Simulation summary

Sc3RuZn8 [R3m], 99Ru Mössbauer parameters
functional: DFT-r2SCAN
Ru isomer shift δ (vs. Ru metal): -0.63 mm/s
eQV_zz(Ru): 0.00 mm/s
zz component of the Ru electric-field-gradient tensor in its principal axis system: 0.032 ×10²¹ V/m²
EFG asymmetry parameter η at the Ru site: 0.00

BaRu2Al9 [P6/mmm], 99Ru Mössbauer spectrum
functional: DFT-r2SCAN
Ru isomer shift δ (vs. Ru metal): -0.13 mm/s
eQV_zz(Ru): 0.15 mm/s
zz component of the Ru electric-field-gradient tensor in its principal axis system: 1.96 ×10²¹ V/m²
EFG asymmetry parameter η at the Ru site: 0.00

La4RuPd [C2/c], 99Ru Mössbauer parameters
functional: DFT-r2SCAN
Ru isomer shift δ (vs. Ru metal): 0.34 mm/s
eQV_zz(Ru): 0.16 mm/s
zz component of the Ru electric-field-gradient tensor in its principal axis system: 2.10 ×10²¹ V/m²
EFG asymmetry parameter η at the Ru site: 0.54

RuBr3 [Pmmn], 99Ru Mössbauer parameters
functional: r2SCAN+rVV10
Ru isomer shift δ (vs. Ru metal): -0.65 mm/s
eQV_zz(Ru): 1.24 mm/s
zz component of the Ru electric-field-gradient tensor in its principal axis system: 16.1 ×10²¹ V/m²
EFG asymmetry parameter η at the Ru site: 0.02

SmRu2Ge2 [I4/mmm], 99Ru Mössbauer parameters
functional: DFT-r2SCAN
Ru isomer shift δ (vs. Ru metal): -0.46 mm/s
eQV_zz(Ru): 0.34 mm/s
zz component of the Ru electric-field-gradient tensor in its principal axis system: 4.41 ×10²¹ V/m²
EFG asymmetry parameter η at the Ru site: 0.00

PrRu2Ge2 [I4/mmm], 99Ru Mössbauer spectrum
functional: DFT-r2SCAN
Ru isomer shift δ (vs. Ru metal): -0.47 mm/s
eQV_zz(Ru): 0.32 mm/s
zz component of the Ru electric-field-gradient tensor in its principal axis system: 4.18 ×10²¹ V/m²
EFG asymmetry parameter η at the Ru site: 0.00

LaCu3Ru4O12 [Im-3], 99Ru Mössbauer spectrum
functional: DFT-r2SCAN
Ru isomer shift δ (vs. Ru metal): -0.42 mm/s
eQV_zz(Ru): 0.09 mm/s
zz component of the Ru electric-field-gradient tensor in its principal axis system: 1.18 ×10²¹ V/m²
EFG asymmetry parameter η at the Ru site: 0.00

SrBiCoRuO6 [Pc], 99Ru Mössbauer parameters
functional: DFT-r2SCAN
Ru isomer shift δ (vs. Ru metal): -0.03 mm/s
eQV_zz(Ru): 0.09 mm/s
zz component of the Ru electric-field-gradient tensor in its principal axis system: 1.19 ×10²¹ V/m²
EFG asymmetry parameter η at the Ru site: 0.92

Y4RuIr3 [I4/mmm], 99Ru Mössbauer spectrum
functional: DFT-r2SCAN
Ru isomer shift δ (vs. Ru metal): -0.27 mm/s
eQV_zz(Ru): 0.05 mm/s

NbNiRu2 [P4/mmm], 99Ru Mössbauer spectrum
functional: DFT-r2SCAN
Ru isomer shift δ (vs. Ru metal): 0.03 mm/s
eQV_zz(Ru): 0.18 mm/s
zz component of the Ru electric-field-gradient tensor in its principal axis system: 2.30 ×10²¹ V/m²
EFG asymmetry parameter η at the Ru site: 1

RuPtZnAl [F-43m], 99Ru Mössbauer parameters
functional: DFT-r2SCAN
Ru isomer shift δ (vs. Ru metal): -0.63 mm/s
eQV_zz(Ru): 0.00 mm/s

Ti2MnRu [Fm-3m], 99Ru Mössbauer parameters
functional: DFT-r2SCAN
Ru isomer shift δ (vs. Ru metal): 0.16 mm/s
eQV_zz(Ru): 0.00 mm/s